LuYTa2O8 [P2]
functional: DFT-r2SCAN
average of the 8 shortest interatomic distances from the Lu site: 2.344 Å